DFT results

Task: estimate the PBE+D3(BJ) result for Zn₆PAs₃ (R-3m).
Answer: cell volume (hexagonal axes) 587.6 Å³ and number of atoms in the cell 30

Task: estimate the r2SCAN result for NbB₂ (P6₃/mmc).
Answer: cell volume 118.5 Å³ and number of formula units Z 4

Task: estimate the vdW-DF2 result for BeZn₄S₃Se₂ (R3m).
Answer: cell volume (hexagonal axes) 654.4 Å³ and number of atoms in the cell 30

Q: What does r2SCAN give for MnCo₆As₄ (P-6m2)?
A: The cell volume (Z = 1) is 139.0 Å³.

Q: What does PBE give for RbNdTe₂ (P6₃/mmc)?
A: The cell volume is 321.2 Å³, the number of atoms in the cell is 8 and the volume per atom is 40.15 Å³.

Q: What does r²SCAN+U give for monoclinic Mo₉O₂₆ (P2/c)?
A: The cell volume (Z = 2) is 1002 Å³.

Task: estimate the vdW-DF-C09 result for HfPt₂S₃Se₃ (P3m1).
Answer: cell volume (9 atoms) 184.1 Å³

Task: estimate the PBE result for HfSi3O8 (P2/m).
Answer: cell volume 109.8 Å³ and number of formula units Z 1